Computed values

Crystal, Space group, System, Functional, Calculated band gap [eV], observed
Co3PtCu2, Amm2, -, DFT-PBEsol, 0.0, -
AlSc₂YN₄, "R3̄m, #166", -, r²SCAN+D3(BJ)-ATM, 0.5, -
Ca₄Po₃Te, "Pm3̄m, #221", -, DFT-HSE06, 2.2, -
w-BN, -, uniaxially strained by -2.4% along [11̄00], WC, 4.8, "unstrained BN (phase not stated): band gap = 6.4 eV (300 K, indirect)"